| compound | space group | case | functional | remark | result | experiment |
|---|---|---|---|---|---|---|
| wurtzite MgSe | P63mc | - | GGA-PBEsol | - | theoretical density 3.280 g/cm³; mean nearest-neighbour (NN) spacing 2.569 Å; length of lattice vector a 4.220 Å; lattice parameter c 6.782 Å; ⟨d_NN⟩ (Mg site, 4-fold coordination) 2.571 Å | a = 4.145, c = 6.723 Å (hexagonal); MgSe (rock salt, Fm-3m): density = 4.21 g/cm³ |
| yttrium protactinium sulfide (YPaS2) | #166 | - | r²SCAN | - | ΔH_f -1.98 eV/atom | - |
| Rb2I2ClF3 | Pm | - | r2SCAN+rVV10 | - | ΔH_f -1.81 eV/atom | - |
| zirconium selenide (ZrSe2) | - | P on the Se site (P_Se) in a sheet, doped with 7.14% phosphorus | RPBE | doubtful | total magnetization of the cell 0.165 μ_B; largest atomic spin magnetic moment 0.020 μ_B | - |
| silver fluoride (AgF3) | #167 | - | r²SCAN | - | largest altermagnetic band splitting 0.02 eV | - |
| ThBeB5 | P4mm | - | r²SCAN | - | magnetic moment per atom 0.00 μB/atom | - |
| half-Heusler LiCdN | F-43m | - | PET-OMAD-S (machine-learned potential) | - | ΔH_f -0.02 eV/atom | - |
| intermetallic Y7Sc2Rh3Cu3 | #146 | - | r²SCAN | - | theoretical density 5.89 g/cm³; cohesive energy per atom 4.81 eV/atom; DOS at E_F 1.022 per eV per atom | - |
| intermetallic Sr3Bi2 | #167 | - | r2SCAN+rVV10 | - | volume per atom 45.5 A^3/atom | - |
| HfZrGe2O8 | #38 | - | MACE-MPA-0 (machine-learned potential) | without LO-TO splitting | highest optical phonon frequency at Γ 776 cm-1 | - |
| LiRhSeS | P3m1 | temperature: 300, bands: hse06, carriers: holes, doping: 19 | AMSET without the carriers' screening of phonons (r2SCAN's bands fitted to HSE06's, with spin-orbit coupling) | - | AMSET hole drift mobility at T = 300 K 39 cm²/(V s); hole drift mobility along the second-best axis at T = 300 K from AMSET 47 cm²/(V s); Fröhlich scattering fraction for holes in the impurity-free crystal at 300 K 78 %; intrinsic hole–polar-phonon scattering rate at 300 K 30.4 per ps; μ_p from AMSET at 300 K and 10¹⁹ holes/cm³ 24 cm²/(V s); σ (p = 10¹⁹ cm⁻³, 300 K, AMSET) 38 S/cm | - |
| TaC | P-62m | on the lattice of TaN | r²SCAN | - | ρλ along the c-axis 10.77 10⁻¹⁶ Ω m² | - |
| LaOsO4 | C2/c | - | r²SCAN | - | ΔH_f -2.20 eV/atom | - |
| Zn3STe2 | #119 | - | DFT-LDA | - | directionally averaged hole effective mass (harmonic mean) 0.197 mₑ | - |
| fluorite-type NbH2 | #225 | - | GGA-PBEsol | - | lowest zone-center optical phonon frequency (negative if imaginary) 1120 cm-1; λ_ep 0.396; electronic mean free path at T = 300 K 7.556 nm | - |
| hexagonal Li3P | - | - | GGA-PBE | - | average electron effective mass 0.30 mₑ | - |